Simulation summary

Within DFT (r2SCAN), InPt2SiSr [P4/nmm, No. 129] is found to have a density of states at the Fermi level with spin-orbit coupling of 0.50 per eV per atom. Within hybrid DFT (HSE06), Ac2Cl3N [Ibam, No. 72] is found to have a calculated band-gap energy of 4.27 eV. Within r²SCAN+rVV10, ordered FeSe0.5S0.5 [P4mm, No. 99] (at 300 K) is found to have an intragranular κ_lat along the a axis (grain size 100 nm) of 5.9 W/m-K, a b-axis lattice thermal conductivity of a single 100 nm grain of 5.9 W/m-K and a c-axis lattice thermal conductivity of a single 100 nm grain of 0.81 W/m-K. IrNiW2 [Pmm2, No. 25] was studied in DFT (r2SCAN) (remark: doubtful: differences from other cells or methods may come from unequal k-meshes, smearings or other settings), where its minimum optical phonon frequency ω_min at the Γ point (imaginary modes negative) equals 90.63 cm^-1. Within a dielectric-dependent hybrid+SOC, a β-Ga0.75Al1.25O3/β-Ga2O3 heterostructure on a (010) β-AlIn0.25Ga0.75O3 substrate (remark: this method failed a lab check: barrier for holes) is found to have a barrier height for holes going from the first layer to the second layer of -0.0760 eV. Within r²SCAN+U, CrInO6Te [P-31c, No. 163] (at 600 K) is found to have a percentage ratio of third-order to harmonic forces under classical thermal sampling of 18, a percentage share of four-phonon interactions in the scattering of heat-conducting phonons of 6 and a Wigner coherence term as a percentage of total κL of 5. O5SSrZn [C2/c, No. 15] was studied in r²SCAN+D3(BJ)-ATM, where its minimum optical phonon frequency ω_min at the Γ point (imaginary modes negative) equals -241.9 cm^-1, its relative permittivity εr (electronic contribution, averaged over directions) equals 3.938 and its orientationally averaged refractive index in the long-wavelength limit equals 1.984. Al2In4PSb5 [P3m1, No. 156] was studied in r²SCAN+SOC, where its heat of formation equals -0.21 eV atom⁻¹. Au6InGa [P4/mmm] was studied in DFT (r2SCAN), where its interband contribution to ε2 at 3 eV equals 9.0 and its interband contribution to ε2 at 5 eV equals 5.5. Within r²SCAN+U, Cu6LuO8 [Pm-3, No. 200] is found to have a bulk modulus B of 161 GPa. Ge5Se4SnTe2 [Pmm2, No. 25] was studied in rMS-RPBEl, where its calculated band-gap energy equals 0.00 eV. Within DFT (r2SCAN), Sc6NiPd5 [Immm] is found to have a real part of the dielectric function at 633 nm of -3.6 and an optical dielectric constant (imaginary part, 633 nm) of 6.7. Within DFT (r2SCAN), Ag5LaMg7 [Imm2, No. 44] is found to have a real part of the dielectric function at 633 nm of -15 and an optical dielectric constant (imaginary part, 633 nm) of 12. Within r²SCAN+rVV10, LaSe3Y [Pnma, No. 62] (at 300 K) is found to have a phonon thermal conductivity (κph) of 2.3 W/m-K, an isotope-pure lattice thermal conductivity (LTC) of 2.3 W/m-K, a phonon thermal conductivity for a grain size of 100 nm of 1.8 W/m-K, a lattice contribution to the thermal diffusivity of 1.5 mm²/s, an isochoric volumetric heat capacity of 1.52 MJ/(m³ K) and a heat-capacity-weighted anharmonic phonon linewidth as a percentage of frequency of 1.5. Fr2NaRh3F12 [R-3m] was studied in r²SCAN+SOC, where its SOC-induced valence-band spin splitting equals 0.00 meV, its valence-band spin-splitting constant equals 0.00 eV Å, its conduction-electron spin splitting equals 0.00 meV and its conduction-band spin-splitting coefficient α equals 0.00 eV Å. Ag6Ga2Sn [C2/c, No. 15] was studied in DFT (r2SCAN), where its density of electronic states at εF equals 0.26 per eV per atom. Al4CaGdNi2 [Amm2, No. 38] was studied in DFT (r2SCAN), where its Gd magnetic moment equals 7.13 Bohr magnetons. Within hybrid DFT (HSE06), C15H20Cl2SiZr [P-1, No. 2] is found to have a calculated lowest direct bandgap of 3.89 eV and a calculated band gap including spin-orbit coupling of 3.84 eV. Co at the Mo position (Co_Mo) in yttrium molybdate [Pba2, No. 32] (site 4c at 0.2 0.51 0.09) was studied in r²SCAN with HSE06 band edges (remark: further charges may be stable), where its free-to-bound emission linewidth at 300 K (hole capture in charge state -2) equals 0.67 eV. Within DFT (r2SCAN), Sr2RhAuIn4 [Amm2] (remark: metallic, and in good metals electrons carry most of the heat) is found to have a K/G of 2.03, a longitudinal acoustic velocity of 3.36 km/s, a shear wave velocity of 1.83 km/s, a Debye-averaged speed of sound of 2.04 km/s, a Debye temperature (ΘD) of 208 K and a minimum phonon thermal conductivity of 0.46 W/m-K. Within DFT (r2SCAN), AlCrRhO6 [P42nm] (at 600 K) is found to have an intragranular κ_lat along the a axis (grain size 100 nm) of 5.8 W/m-K, a b-axis lattice thermal conductivity of a single 100 nm grain of 5.8 W/m-K and a c-axis lattice thermal conductivity of a single 100 nm grain of 6.9 W/m-K. Within DFT (r2SCAN), GeO6Ti2 [P42/mnm, No. 136] is found to have a heat of formation of -2.79 eV atom⁻¹. N-type carriers in LiO6Sr3Ta [R-3c, No. 167] was studied in r²SCAN+SOC, where its maximum S²σ/τ at 300 K equals 17 ×10¹⁰ W/(m K² s), its maximum S²σ/τ at 600 K equals 29 ×10¹⁰ W/(m K² s) and its maximum S²σ/τ at 900 K equals 32 ×10¹⁰ W/(m K² s). Lu on Hf's site next to Sr on Hf's site in monoclinic HfO2 [P21/c] was studied in hybrid DFT (HSE06) (remark: the host may rearrange around Lu_Hf–Sr_Hf(+2)), where its metastable charge-state transition level (+2/+1) referenced to the VBM equals 0.43 eV and its metastable charge-state transition level (+2/+1) under the CBM equals 5.26 eV. the Ba5Bi2O2(110) surface [Cc, No. 9] was studied in r²SCAN+rVV10, where its surface energy equals 0.60 J/m². Within DFT (r2SCAN), the AlCuNi6(001) surface [P4/mmm, No. 123] is found to have a surface energy of 2.32 J/m². CuO8S2Sr [P-1, No. 2] (at 300 K) was studied in DFT (r2SCAN), where its frequency ω at which the normalized cumulative κL of 100 nm grains reaches 50% equals 72 cm^-1 and its frequency ω at which the normalized cumulative κL of 100 nm grains reaches 90% equals 215 cm^-1. C15H10ClNO [P-1] was studied in r²SCAN+rVV10, where its N 2p electron count per atom (filled states) equals 3.3, its band center ε_2p − E_VBM of occupied N states equals -3.30 eV, its Cl 3p electron count per atom (filled states) equals 5.1 and its band center ε_3p − E_VBM of occupied Cl states equals -3.23 eV. Lu4N17P3Si6 [Cm, No. 8] was studied in DFT (r2SCAN), where its calculated lowest direct bandgap equals 3.04 eV. In4Mg4Sr3 [Immm, No. 71] was studied in DFT (r2SCAN), where its bulk modulus B equals 36 GPa. Within r²SCAN+rVV10, AsMgSbSr2 [Cmc21, No. 36] is found to have a linear pressure coefficient of Eg of -28.6 meV/GPa, a calculated slope of Eg versus the natural logarithm of volume of 1.15 eV and a bulk modulus under hydrostatic loading of 40.1 GPa. Within DFT (r2SCAN), LaRh6Si4 [P-6m2, No. 187] is found to have a resistivity at 300 K with current parallel to a of 23 uOhm cm and a c-axis resistivity at 300 K of 19 uOhm cm.